First-principles data

PBE run on barium titanium ruthenium oxide Ba2TiRuO6 (space group Fm-3m, #225) finished: volume of the unit cell (Z = 4) = 521.0 Å³
optB88-vdW run on intermetallic MgZnSn (space group P63/mmc, #194) finished: unit-cell volume = 126.7 Å³, number of atoms in the cell = 6, volume per atom = 21.11 Å³
PBEsol run on rhodium dihydride (space group Fm-3m, #225) finished: volume of the conventional unit cell = 79.80 Å³, number of formula units Z = 4, volume per atom = 6.650 Å³
EAM (force field) run on intermetallic Ti2CuAl5 (space group P4/mmm, #123) finished: unit cell volume (8 atoms) = 131.0 Å³
PBE run on lanthanum lead tantalum oxide LaPb2TaO6 (space group R3, #146) finished: volume of the unit cell (hexagonal axes, Z = 3) = 485.1 Å³
r2SCAN run on Eu4SSe2Te (space group Cmmm, #65) finished: volume of the unit cell = 469.6 Å³, number of formula units Z = 2
PBE run on zinc-blende AlP (space group F-43m) finished: volume of the conventional unit cell (Z = 4) = 167.5 Å³
HSE06 run on intermetallic Nb5Mo (space group P4/mmm, #123) finished: unit cell volume = 104.0 Å³, number of atoms in the cell = 6
rVV10 run on H2P2ZrO6 (space group P-3, #147) finished: unit cell volume = 138.4 Å³, number of atoms in the cell = 11
SevenNet-l3i5 (machine-learned potential) run on ordered Sc0.5Ga0.5N (space group R-3m, #166) finished: volume of the unit cell (hexagonal axes) = 128.5 Å³, number of atoms in the cell = 12
PET-MAD-S 1.6 (machine-learned potential) run on GaAl2BSb4 (space group P3m1) finished: unit cell volume (8 atoms) = 211.4 Å³
PET-OMAD-S (machine-learned potential) run on B2Al3InN6 (space group P1, #1) finished: volume of the conventional unit cell (12 atoms) = 113.1 Å³
PBEsol run on Ni9AgAu2C3 (space group P-3m1) finished: unit cell volume = 163.0 Å³, number of formula units Z = 1
HSE06+D3 run on strontium magnesium sulfide SrMgS4 (space group I422, #97) finished: unit-cell volume = 239.2 Å³, number of formula units Z = 2
r2SCAN run on tantalum beryllium boride Ta3BeB3 (space group Cmcm, #63) finished: conventional cell volume (28 atoms) = 303.2 Å³, volume per atom = 10.83 Å³
r2SCAN run on calcium uranium nitride Ca3UN4 (space group I4/mmm, #139) finished: unit cell volume (Z = 2) = 235.5 Å³
MACE-MPA-0 (machine-learned potential) run on CaPb5SnGeO2 (space group Amm2, #38) finished: unit-cell volume (20 atoms) = 508.1 Å³, volume per atom = 25.40 Å³
r2SCAN run on HfNiAl2 (space group Cmcm) finished: volume of the conventional unit cell (16 atoms) = 245.0 Å³
HSE06 run on intermetallic HfNb (space group Fd-3m, #227) finished: conventional cell volume (Z = 8) = 321.0 Å³
r2SCANh run on chalcopyrite BeSiAs2 finished: unit-cell volume = 301.3 Å³, number of formula units Z = 4, volume per atom = 18.83 Å³
HSE06 run on CsZnInCl6 (space group P312) finished: volume of the conventional unit cell (9 atoms) = 291.6 Å³
r2SCAN+D3(BJ) run on ZrPtS2Se2 (space group P-3m1, #164) finished: conventional cell volume = 134.0 Å³, number of atoms in the cell = 6
r2SCAN+rVV10 run on barium zirconium tin sulfide Ba16ZrSn7S32 (space group P1, #1) finished: cell volume (56 atoms) = 1610 Å³, volume per atom = 28.75 Å³
SevenNet-l3i5 (machine-learned potential) run on BeZn2Te3 (space group P3m1) finished: volume of the unit cell (Z = 1) = 164.9 Å³